r2SCAN+U+rVV10 predicts that Cr(HSeO₃)(SeO₃)·2H₂O [Pc, no. 7] has a mean Bader charge (Cr) of 1.94 e, a mean Bader charge (H) of 0.65 e, a mean Bader charge (Se) of 2.10 e and a mean Bader charge (O) of -1.17 e.

DFT-r2SCAN gives Ba₆Sr₂Pd intermetallic [Fm3̄m, no. 225] an energy above hull of 16 meV/atom, a cohesive energy of 2.37 eV/atom and a density of 3.47 g/cm³.

DFT-r2SCAN predicts that ThCr2Si2-type Ir₂NdSi₂ has a permittivity at 633 nm (ε1) of 4.3 and a permittivity at 633 nm (ε2) of 15.

DFT-r2SCAN predicts that BaPdZn₃ intermetallic [Pm3̄m, no. 221] has an interband ε2 (0.5 eV) of 42, an interband ε2 (0.75 eV) of 21, an interband ε2 (1 eV) of 4.9, an interband ε2 (1.25 eV) of 4.6, an interband ε2 (1.5 eV) of 11 and an interband ε2 (2 eV) of 15.

DFT-r2SCAN gives the holmium platinum silicide HoPt₂Si [Pnma, no. 62] a states at the Fermi level of 0.36 per eV per atom.

r2SCAN+rVV10 predicts that Ba3WN3 [P63/m] has a volume of 24 Å³ per atom.

DFT-HSE06 gives the magnesium nickel hydride MgNi₂H₃ [Cmce, no. 64] a calculated band gap of 0.0 eV.

DFT-r2SCAN gives the potassium sodium sulfide KNaS [Pnma, no. 62] a density of 2.09 g/cm³, an energy above competing phases of -27 meV/atom and a cohesive energy of 2.92 eV/atom.

MS0 predicts that GaInRb₂As₂H₂ [P3m1, no. 156] (1/1 superlattice) has a hole mass (harmonic mean over directions) of 0.203 m_e.

r2SCAN with spin–orbit coupling predicts that holes in ScKH₂As₂O₈ [C2/c, no. 15] (remark: The holes are so heavy that they may hop rather than move in bands, which the calculation assumes) has a highest power factor over relaxation time (300 K) of 4.4 ×10¹⁰ W/(m K² s), a highest power factor over relaxation time (600 K) of 6.4 ×10¹⁰ W/(m K² s) and a highest power factor over relaxation time (900 K) of 7.3 ×10¹⁰ W/(m K² s).

DFT (LDA) predicts that the sodium indium chloride Na₃InCl₆ [R3̄, no. 148] (remark: doubtful: it includes the strain energy of another functional's geometry) has an energy of formation of -1.7 eV per atom.

rSCAN predicts that TaWMo₄ intermetallic [P3̄m1, no. 164] has a density of states within about 0.2 eV of the Fermi level of 0.445 states/eV per atom.